Simulation summary

rev-vdW-DF2 run on CdSnO2 (No. 6) finished: volume of the unit cell (4 atoms) = 71.87 Å³
rMS-RPBEl run on CaMg2Ag3 (No. 123) finished: volume of the unit cell = 125.6 Å³, number of atoms in the cell = 6
DFT (LDA) run on In2GaAlO6 (P-6m2) finished: volume of the unit cell (10 atoms) = 109.1 Å³
DFT (r2SCAN) run on Ca2SeS (P4/mmm) finished: volume of the unit cell = 98.56 Å³, number of atoms in the cell = 4
r²SCANh run on ZnHfWO6 (No. 146) finished: volume of the unit cell (hexagonal axes, Z = 3) = 330.8 Å³, volume per atom = 12.25 Å³
HSE06+D3 run on Bi2SeSF2 (No. 129) finished: volume of the unit cell (Z = 2) = 215.4 Å³
PET-OMat-S (machine-learned potential) run on Ni4ZnGaN2 (No. 187) finished: volume of the unit cell (Z = 1) = 85.93 Å³
DFT (LDA) run on Cs2TaOBr4Cl (No. 107) finished: volume of the unit cell = 521.6 Å³, number of formula units Z = 2